DFT results

HSE06 gives triclinic Sc7Bi8AcSr16O48 (space group P-1, triclinic) a magnetic moment per formula unit of 0.00 μB.

r2SCAN gives K2SnO3 (space group Pnma) a net magnetic moment of 0.00 μB/formula unit.

PBE gives monoclinic sodium niobate (space group P2/m, monoclinic) a total spin moment of 0.00 μB per formula unit.

SCAN gives trigonal CrMnTiO6 (space group P312, trigonal) (remark: not the ground state) a total magnetic moment per formula unit of 5.00 μB.

r²SCAN+rVV10 predicts that tetragonal strontium hydride iodide (space group P4/nmm, tetragonal) has a total spin moment of 0.00 μB/formula unit.

r2SCAN gives triclinic Nb48Si15As (space group P1, triclinic) a total magnetization per formula unit of 0.00 Bohr magnetons.

r2SCAN predicts that monoclinic In11Ni15La2 (space group Cm, monoclinic) (remark: the magnetic order is undecided) has a net magnetic moment of 0.99 μB/formula unit.

r²SCAN+D4 predicts that LaNiO2 (space group P4/mmm) (remark: in its own antiferromagnetic order) has a total spin moment of 0.00 μB per formula unit.

r²SCAN+rVV10 predicts that rhombohedral nitric acid monohydrate (space group R3c, rhombohedral) has a net magnetic moment of 0.00 μB per formula unit.

r2SCAN gives ZnRe2N4 (space group Imm2) a total magnetic moment of 0.00 μB per formula unit.

r²SCAN+rVV10 predicts that monoclinic In2Se5 (space group C2, monoclinic) has a total spin moment of 0.00 μB/formula unit.

r²SCAN+D4 gives monoclinic CuTeSeCl (space group P21/c, monoclinic) a magnetic moment of 0.00 μB per formula unit.

r2SCAN predicts that ZrTl (space group Cmcm) has a net magnetic moment of 0.00 μB/formula unit.

r2SCAN predicts that triclinic Al3BaLiN4 (space group P-1, triclinic) has a net magnetic moment of 0.00 μB/formula unit.

HSE06 gives tetragonal In2SmO4Cl (space group P4/mmm, tetragonal) (remark: another spin order may be lower) a total magnetic moment of 4.99 μB per formula unit.

OFR2 predicts that MnSi2 (space group Fm-3m) (remark: another spin order may be lower) has a magnetic moment of 1.87 μB per formula unit.

r2SCAN gives monoclinic La7K4Cl25 (space group P21/m, monoclinic) a total spin moment of 0.00 μB/formula unit.

r2SCAN predicts that NaIrAsO6 (space group P-31c) has a net moment per formula unit of 0.00 μB.

r²SCAN+D4 predicts that monoclinic NSe2Cl3 (space group P21/c, monoclinic) has a net moment per formula unit of 0.00 μB.

r2SCAN gives RhIr2 (space group P63/mmc) a total spin moment of 0.00 μB per formula unit.

r²SCAN+rVV10 gives rock-salt HgO (space group Fm-3m) a total magnetic moment per formula unit of 0.00 μB.

HSE06 gives rhombohedral CuO2Br (space group R-3m, rhombohedral) (remark: another spin order may be lower) a net magnetic moment of 1.66 μB per formula unit.

PBEsol gives tetragonal NiVBaAs2 (space group I-4m2, tetragonal) (remark: another spin order may be lower) a magnetic moment of 1.02 μB/formula unit.

r²SCAN+rVV10 predicts that monoclinic antimony arsenide (space group C2/m, monoclinic) has a magnetic moment of 0.00 μB/formula unit.

r2SCAN gives tetragonal TlPt5Si (space group P4/mmm, tetragonal) a magnetic moment of 0.00 μB per formula unit.

r2SCAN predicts that monoclinic TiLa2Na3S6 (space group C2/m, monoclinic) has a magnetic moment of 0.00 μB/formula unit.

r²SCAN+U gives orthorhombic CoMgSr3O6 (space group Cmcm, orthorhombic) a total magnetic moment of 0.00 μB/formula unit.

r²SCAN+rVV10 gives monoclinic AlGa3Zr3 (space group C2/m, monoclinic) a total spin moment of 0.00 μB/formula unit.

r²SCAN+rVV10 gives trigonal BeScSiH (space group P3m1, trigonal) a magnetic moment of 0.00 μB/formula unit.

BEEF-vdW predicts that CoSeS (space group Pmn21) has a total magnetization per formula unit of 1.00 Bohr magnetons.

r2SCAN gives WSi (space group P213) a net magnetic moment of 0.00 μB per formula unit.

PBEsol predicts that cubic GaNi2O4 (space group Fd-3m, cubic) has a net magnetic moment of 0.00 μB/formula unit.